Simulation summary

Br1 Cs1 F2 Sn1 (space group Cm) by r2SCAN+rVV10 -> volume 26.6 Å³ per atom
Ag3 Ba2 Sn1 Zn4 (space group P4̄m2) by DFT (r2SCAN) -> absorption of a small sphere in water (400 to 700 nm) 23 μm²/μm³, absorption of a small sphere in water (700 to 1350 nm) 4.7 μm²/μm³
Mg₃N₂ (trimagnesium dinitride) (space group R3̄c), conduction electrons by HSE06 with spin–orbit coupling -> Seebeck coefficient at 300 K (doping 1e+18 per cm³) -296 μV/K, Seebeck coefficient at 300 K (doping 1e+19 per cm³) -122 μV/K, Seebeck coefficient at 300 K (doping 1e+20 per cm³) -32 μV/K
Cd1 Cs1 La1 S3 (space group Cmcm) by TPSS -> onset of strong absorption (10 per μm) 3.428 eV, reflectance at 589 nm 17.35 %, refractive index at 589 nm 2.428, extinction coefficient at 589 nm 0.000, refractive index at 193 nm 2.047, extinction coefficient at 193 nm 1.440
Ba1 Cu1 Sb2 (space group Cmcm) by r2SCAN+rVV10 -> shear modulus 24.9 GPa, Young's modulus 65.0 GPa, Poisson ratio 0.30, density 6.72 g/cm³, hydrostatic bulk modulus 55.0 GPa, universal anisotropy index 0.67
VB₂ (vanadium diboride) (space group R3̄m), -1.6% uniaxial strain parallel to [0001] by DFT (r2SCAN) -> mean transverse strain 0.262 %
Bi1 Sc2 Te1 (space group Pbcm) by r2SCAN+rVV10 -> colour CIELAB (L*) 69, colour CIELAB (a*) -3, colour CIELAB (b*) 3, colour CIELAB (C*) 4
Ag2 Li2 Pd1 (space group I4/mmm) by rev-vdW-DF2 -> density 7.57 g/cm³, energy above competing phases 18 meV/atom, states at Fermi level 0.25 per eV per atom
Na5BiO5 (space group C2/m) by DFT (r2SCAN) -> nearest neighbours (Bi–O) 2.09 Å, nearest neighbours (Na–O) 2.23 Å
Fe5 Ni1 (space group C2/m), (010) slab, slab thickness = 3.6 Å by hybrid DFT (HSE06) (remark: not the ground state) -> magnetic moment 2.71 μB per atom
B2 Ru5 Ta3 (space group P4/mbm) by r2SCAN with spin–orbit coupling (remark: The undoped crystal's own electrons and holes change the coefficient by 10 μV/K or more up to 10²¹ per cm³ at 300 K, up to 10²¹ at 600 K and up to 10²¹ at 900 K, and the second set's often at heavier doping and lower temperature too. Those values, of which some even have their sign reversed, hang on the overlap, and on giving electrons and holes the same relaxation time. r2SCAN can close a real gap. HSE06 gives these bands no gap) -> undoped Seebeck coefficient with scattering by density of states (300 K) -7 μV/K, undoped Seebeck coefficient with scattering by density of states (600 K) -16 μV/K, undoped Seebeck coefficient with scattering by density of states (900 K) -17 μV/K
Ag1 La1 Pd1 (space group Pmma) by DFT (r2SCAN) -> unscreened plasma energy of free electrons 3.94 eV, least unscreened plasma energy over polarisations 3.41 eV, lowest plasmon 10.48 eV, sunlight absorbed by an opaque piece 44 %, daylight through a 10 nm film 34 %, width of hyperbolic range 0.00 eV